Calculated properties

We ran r²SCAN+rVV10 on orthorhombic VO2F (Pnma) and found that its elastic constant (C11) is 46.0 GPa, its elastic constant (C12) is 34.6 GPa, its elastic constant (C13) is 11.8 GPa, its elastic constant (C22) is 208 GPa, its elastic constant (C23) is 21.0 GPa and its elastic constant (C33) is 40.9 GPa.